Simulation summary

Calculations on Mg₃Fe₉O₁₅N (R3m) with r²SCAN yield a magnetic moment per formula unit of 25.00 μB.